First-principles data

## KBa4Nb3S12 (#2)
r2SCAN meta-GGA results
shear modulus: 9 GPa
E-modulus: 23 GPa

## HfTiN2 (R-3m)
vdW-DF-cx results
remark: doubtful: it includes the strain energy of another functional's geometry
ΔH_f: -2.16 eV atom⁻¹

## Hf2Nb3H (#119)
PBEsol with the coupling to phonons results
Sommerfeld coefficient: 27.59 mJ/(mol K²)

## OsAl2 (I4/mmm), +0.5% biaxial strain in the (110) plane
SevenNet-l3i5 (machine-learned potential) results
atomic volume: 14.2 Å³ per atom

## LiCu2Ge (#225)
r2SCAN meta-GGA results
calculated density: 6.91 g/cm3
energy above the lowest-energy combination of other phases: 16 meV atom⁻¹
cohesive energy (E_coh): 3.48 eV atom⁻¹
density of states at the Fermi level: 0.23 per eV per atom

## rock-salt SrS (Fm-3m), +2.4% uniaxial strain along [111]
PET-MAD-S 1.6+D3(BJ) (machine-learned potential) results
E_strained − E_unstrained: 3.321 meV atom⁻¹
uniaxial stress (tension positive): 1.675 GPa

## Hg2InNbF6 (#146)
r2SCAN+rVV10 results
calculated density: 6.82 g/cm3
energy above the lowest-energy combination of other phases: 34 meV atom⁻¹
cohesive energy (E_coh): 4.01 eV atom⁻¹
density of states at the Fermi level: 0.07 per eV per atom

## KCoSi2O6 (#5)
r2SCAN meta-GGA results
calculated density: 2.70 g/cm3
energy above the lowest-energy combination of other phases: 107 meV atom⁻¹
cohesive energy (E_coh): 5.57 eV atom⁻¹

## Hg2S2O7 (C2/c)
r2SCAN+rVV10 results
calculated density: 5.86 g/cm3
energy above the lowest-energy combination of other phases: 20 meV atom⁻¹
cohesive energy (E_coh): 3.63 eV atom⁻¹

## AgTiF6 (P21/c)
r2SCAN meta-GGA results
net magnetic moment μ: 0.00 μB per atom

## TaIr2B2 (#9)
DFT (PBE) results
net magnetic moment μ: 0.00 μB per atom

## NaI (Fm-3m)
DFT (PBEsol) results
calculated energy band gap: 3.60 eV
experimental value: band gap 5.9 eV

## CsPaF6 (R-3)
r2SCAN+rVV10 results
net magnetic moment μ: 0.00 μB per atom

## NaLaAsI (#123)
PBE+D3 results
incompressibility: 44 GPa

## ScWO4 (#65)
r2SCAN+U results
calculated density: 6.93 g/cm3
energy above the lowest-energy combination of other phases: -14 meV atom⁻¹

## tantalum oxide dichloride (TaOCl2) (#12)
r2SCAN+D4 results
low-frequency dielectric constant: 25.0